Calculated properties

1. KGdThTe6 (space group Amm2): DFT-r2SCAN smallest commensurate supercell area on Ge(001) with at most 2% strain 241 Å², lattice mismatch strain with Ge(001) at the best simple match 9.3 %